Simulation summary

We ran r2SCAN+rVV10 with HSE06 band edges on Hᵢ in Mg₂Al₂Se₅ (P-3m1) (growth conditions giving the lowest defect formation energy) and found that its formation energy with Fermi level at valence band top (charge +1) is 0.53 eV and its formation energy with Fermi level at valence band top (charge -1) is 2.31 eV.
We ran r2SCAN + SOC on AuAlS₂ (C2/c) and found that its r2SCAN gap with the coupling is 0.98 eV.
We ran r²SCAN on Rb2KNaH4 (Cmcm) and found that its mean electron effective mass is 0.82 m_e.
When Li₃Ca₂SbO₆ (Fddd) is calculated with r2SCAN+U, scaled to measurement, the energy of Mn²⁺'s emission from r2SCAN+U is 1.68 eV.
When Ca₂Rh₄CuAs₃ (P-4m2) is calculated with r²SCAN, the volume is 17.4 Å³/atom.
When MnFeRuGa (Cm) is calculated with r²SCAN, the states at the Fermi level per eV per atom of its element (Mn 3d) is 0.26, the states at the Fermi level per eV per atom of its element (Fe 3d) is 0.62, the states at the Fermi level per eV per atom of its element (Ru 4d) is 0.49, the states at the Fermi level per eV per atom of its element (Ga 4s) is 0.017 and the states at the Fermi level per eV per atom of its element (Ga 4p) is 0.16.
When the KMgF₃(100)/Y₂Si₂O₇(110) heterointerface is calculated with r2SCAN+rVV10 with HSE06 band edges, the valence offset (film less substrate) is -2.21 eV and the conduction offset (film less substrate) is 0.972 eV.
When In5SnSb3Te (P1) is calculated with r2SCAN+rVV10, the shear modulus is 19.9 GPa, the Young's modulus is 51.7 GPa, the Poisson ratio is 0.30, the density is 5.60 g/cm³, the hydrostatic bulk modulus is 42.6 GPa and the universal anisotropy index is 0.64.
When Zr_{Er} in NdEr₃S₆ (P2₁/m) (2e site, x = 0.68, y = 0.25, z = 0.0, in the growth limit that most favours the defect) is calculated with r2SCAN with HSE06 band edges (remark: further charges may be stable), the formation energy with Fermi level at valence band top (charge +1) is -1.47 eV and the formation energy with Fermi level at valence band top (charge 0) is 0.29 eV.
When MnZrV2O6 (P1) is calculated with r2SCAN+U, the site moments (Mn) is 4.15 μB.
When Pt3Se4 (Fd-3m) is calculated with HSE, the calculated band gap is 0.00 eV.
When HgVF₆ (R-3) is calculated with r²SCAN, the bulk modulus is 23 GPa.
When CaAlAsO (P6₃mc) is calculated with r²SCAN, the refractive indices for light polarised (across c) is 2.527 and the refractive indices for light polarised (along c) is 2.148.
When Ag₂InGaTe₂Se₂ (P1) is calculated with r²SCAN, the net magnetic moment is 0.00 μB/atom.
We ran r²SCAN on Mg₅Pd (Pmma) and found that its nearest neighbours (Mg–Pd) is 2.73 Å.
When LaRuIn (Pnma) is calculated with r²SCAN, the states at the Fermi level per eV per atom of its element (La 5d) is 0.36, the states at the Fermi level per eV per atom of its element (La 4f) is 0.062, the states at the Fermi level per eV per atom of its element (Ru 4d) is 0.55, the states at the Fermi level per eV per atom of its element (In 5s) is 0.052 and the states at the Fermi level per eV per atom of its element (In 5p) is 0.28.
When Cs3Pu3SnS8 (R-3m) is calculated with r2SCAN+rVV10, the volume is 31.0 Å³/atom.
We ran r²SCAN on the (011) surface of Fe₃Co (Immm) (top layer half a layer of Fe, then Fe and Co) and found that its tensile surface stress averaged over directions is 2.1 N/m.
When Ni3Au on amorphous HfO2 is calculated with r²SCAN (remark: a learned potential made the glass), the work function of the parted electrode is 4.57 eV and the unrelaxed work of separation is 1.22 J/m².
When NiMnV₄O₁₂ (C2) is calculated with r2SCAN+U, the gap slope with pressure is -71.5 meV/GPa, the calculated gap slope with log volume is 4.41 eV, the calculated least direct gap slope with log volume is 5.09 eV, the log moment slope with log volume is -0.09 and the hydrostatic bulk modulus is 61.6 GPa.
We ran r2SCAN+rVV10 on Tl₃Ce₃PuS₈ (R-3m) and found that its calculated band gap is 0.00 eV.
We ran r2SCAN+rVV10 with HSE06 band edges on Sc_{Bi} in BiScTe₃ (R3m) (growth conditions giving the lowest defect formation energy) and found that its formation energy with Fermi level in mid gap is 0.21 eV.
We ran r²SCAN on Mg on Hf's site next to N on O's site in monoclinic HfO2 (P21/c) (remark: Mg_Hf–N_O(+3) has rearranged away from the named sites; the host may rearrange around N_O(+3)) and found that its binding energy (positive if they attract) (Mg_Hf(0) + N_O(+3) → Mg_Hf–N_O(+3)) is 3.32 eV.
We ran r²SCAN on CaMg5Ni2 (Immm) and found that its reflectance (450 nm) is 72 %, its reflectance (550 nm) is 67 %, its reflectance (633 nm) is 63 % and its reflectance (650 nm) is 62 %.